formula, symmetry, theory, remark, result, measured
Ba2O3Sr, #164, PBEsol, -, constant-pressure heat capacity at room temperature 142.56 J/(mol K); entropy at 298.15 K 202.32 J/(mol K); isotropically averaged refractive index n(λ → ∞) 2.046; double refraction (n_e − n_o) -0.001, -
AsInO4, #141, PBEsol, -, constant-pressure heat capacity at room temperature 112.92 J/(mol K); entropy at 298.15 K 123.24 J/(mol K); isotropically averaged refractive index n(λ → ∞) 2.036, AsInO4 (phase not stated): heat capacity 119.32 J/(mol K) (298 K)
CsCl-type GaIr, -, r2SCAN, doubtful: the result may have an error that comes from the set-up or the analysis, constant-pressure heat capacity at room temperature 48.56 J/(mol K); entropy at 298.15 K 69.98 J/(mol K), -
AgScS2, P3m1, r2SCAN, doubtful: the result may have an error that comes from the set-up or the analysis, constant-pressure heat capacity at room temperature 93.48 J/(mol K), -